PBE0 predicts that Ba₂Hf₃O₈ (space group C2/m) has a formation energy of -3.44 eV/atom.